formula  symmetry  functional  remark  result
RuSn$_{8}$  P$\bar{6}$2m  vdW-DF2  -  unit-cell volume (9 atoms) 281.4 Å³
Cs$_{2}$TiBr$_{3}$I$_{3}$  R3m  TPSS  -  volume of the unit cell (hexagonal axes) 1166 Å³; number of atoms in the cell 27
La$_{2}$Ga$_{2}$I  P6$_{3}$/mmc  DFT (PBE)  -  cell volume 285.8 Å³; number of atoms in the cell 10
ScPb2SbO6  Fm-3m  DFT (PBEsol)  -  unit-cell volume 529.7 Å³; number of atoms in the cell 40
ordered Li$_{0.5}$Na$_{0.5}$CoO$_{2}$  C2/m  DFT (PBEsol)  -  unit cell volume (16 atoms) 138.3 Å³
cubic Laves phase ZrV$_{2}$  -  r²SCANh  -  volume of the unit cell 422.4 Å³; number of formula units Z 8
K$_{7}$SrCuSb  P3m1  DFT (r2SCAN)  -  unit cell volume (Z = 1) 593.3 Å³; volume per atom 59.33 Å³
Zr4HfRu  P4/mmm  r²SCAN+rVV10  -  cell volume 125.1 Å³; number of formula units Z 1
Hf$_{2}$CrSi$_{2}$  C2/m  PET-OMat-S (machine-learned potential)  -  volume of the unit cell (20 atoms) 325.8 Å³
K$_{6}$FeW$_{2}$O$_{12}$  C2/m  r²SCAN+U  -  unit cell volume 1488 Å³; number of formula units Z 4
Pt$_{2}$NiCo$_{3}$  C2/m  r²SCAN+rVV10  -  volume of the conventional unit cell 148.4 Å³; number of atoms in the cell 12; volume per atom 12.37 Å³
Cd$_{2}$SnGeP$_{3}$As  P1  MACE-MPA-0 (machine-learned potential)  -  unit cell volume 203.3 Å³; number of formula units Z 1
GaAlP2  P-4m2  PET-OMAD-S (machine-learned potential)  -  cell volume V 81.17 Å³; number of formula units Z 1
Hf$_{4}$AlC$_{3}$  P6$_{3}$/mmc  DFT (r2SCAN)  -  unit cell volume (16 atoms) 233.1 Å³
PbSn(BF4)F3  P1  DFT (r2SCAN)  -  cell volume V 315.6 Å³; number of atoms in the cell 20; volume per atom 15.78 Å³
elpasolite-type K2NaGaF6  Fm-3m  DFT (PBEsol)  -  volume of the unit cell 562.8 Å³; number of atoms in the cell 40
Sr$_{2}$SSe  R$\bar{3}$m  PBEsol+D3(BJ)  -  unit-cell volume (hexagonal axes) 326.2 Å³; number of formula units Z 3; volume per atom 27.18 Å³
ordered Si$_{0.5}$Ge$_{0.5}$  P$\bar{6}$m2  GFN1-xTB (tight binding)  -  conventional cell volume (4 atoms) 92.72 Å³
BaHgS$_{2}$  Pmc2$_{1}$  r²SCAN-L  -  volume of the unit cell (Z = 4) 453.6 Å³
KAuS$_{5}$  Ibam  MACE-MPA-0+D3(BJ) (machine-learned potential)  doubtful: it relaxed to a cell whose proportions differ from the given one's by over 8%  cell volume 1391 Å³; number of formula units Z 8
CaAl2As2  R-3m  DFT (r2SCAN)  -  unit cell volume (hexagonal axes, Z = 3) 349.3 Å³
LiCaBi  F$\bar{4}$3m  MACE-MPA-0 (machine-learned potential)  -  unit-cell volume (Z = 4) 371.7 Å³
PtIrO$_{4}$  P2/m  DFT (r2SCAN)  -  cell volume (6 atoms) 64.32 Å³
GdVO4  I41/amd  DFT (r2SCAN)  -  volume of the unit cell (24 atoms) 330.0 Å³
Rb$_{2}$SrOsO$_{6}$  Fm$\bar{3}$m  DFT (r2SCAN)  -  unit cell volume (40 atoms) 647.8 Å³
SrSc$_{2}$S$_{4}$  Cmcm  DFT (r2SCAN)  -  unit-cell volume (Z = 4) 608.7 Å³
Ti2ZnGa  I4/mmm  DFT (LDA)  -  volume of the unit cell (Z = 2) 115.9 Å³
PrBiO$_{3}$  Pnma  DFT (r2SCAN)  -  unit cell volume 326.4 Å³; number of formula units Z 4; volume per atom 16.32 Å³
Pb$_{2}$SnTe$_{4}$  Ama2  AM05  -  unit cell volume 967.9 Å³; number of formula units Z 4; volume per atom 34.57 Å³
TlSnSeCl  Pmmn  optB86b-vdW  -  unit cell volume 226.9 Å³; number of atoms in the cell 8
SnIrS4  P2/m  r²SCAN+rVV10  -  unit cell volume (12 atoms) 249.4 Å³
Mg3Co4Si4  I-43m  MS2  -  unit cell volume (Z = 2) 318.7 Å³